Mn2WSi [Ama2, #40]; HSE06 hybrid DFT; volume of the conventional unit cell (Z = 4) 192.0 Å³
HfNbTi2N4 [Cmmm, #65]; TM; volume of the conventional unit cell (16 atoms) 166.1 Å³